Formula	Space group	Case	Functional	Spectral width of the emission at T = 300 K (h⁺ capture, initial q = -1) [eV]
tetragonal Nd4Na5Si4O16F	I-4	F_O, Wyckoff position 8g (0.2, 0.77, 0.05)	r2SCAN with HSE06 band edges	0.82